Simulation summary

[r2SCAN with spin–orbit coupling] MgInGaSe4 (space group I-4, no. 82), positive charge carriers (holes): Seebeck coefficient at 900 K (doping 1e+18 per cm³) = 774 μV/K, Seebeck coefficient at 900 K (doping 1e+19 per cm³) = 576 μV/K, Seebeck coefficient at 900 K (doping 1e+20 per cm³) = 379 μV/K, Seebeck coefficient at 900 K (doping 1e+21 per cm³) = 192 μV/K
[HSE06] RbTlB2Cl8 (space group P-3, no. 147): computed least direct gap = 6.43 eV, computed band gap with spin-orbit coupling = 5.73 eV, computed least direct gap with spin-orbit coupling = 5.81 eV
[r2SCAN+rVV10] MnOCl (space group P21/m, no. 11): largest atomic moment = 3.25 μB
[r2SCAN] TiZn5 (space group Immm, no. 71): volume = 14.9 Å³/atom
[r2SCAN with HSE06 band edges] LiPrO2 (space group P21/c, no. 14), Li on the Pr site (remark: further charges may be stable; 4f levels left out): transition level above valence band (-1/-2) = 1.18 eV, transition level below conduction band (-1/-2) = 3.78 eV
[r2SCAN] Te2O5 (space group P21, no. 4), T/K = 300: median speed (heat carriers along the best direction) = 2.1 km/s, median lifetime (heat carriers along the best direction) = 20 ps
[HSE06] LaZnPO (space group P4/nmm, no. 129), F on the O site (remark: further charges may be stable): transition level above valence band (+1/0) = 1.43 eV, transition level below conduction band (+1/0) = 0.00 eV
[r2SCAN] La2Si2O7 (space group C2/m, no. 12) (remark: has imaginary modes): most imaginary phonon frequency = -17 cm-1, highest phonon frequency = 1079 cm-1, highest longitudinal phonon frequency at gamma = 1079 cm-1